Calculated properties

We ran HSE06 on Ta at the W position in tungstenite (WS2) (No. 194) (remark: shallow levels aren't counted) and found that its equilibrium charge state over the whole gap is -1 e.
We ran HSE06 on F at the O position next to F at the O position in rhombohedral LaAlO3 (remark: shallow levels aren't counted) and found that its equilibrium charge state over the whole gap is 2 e.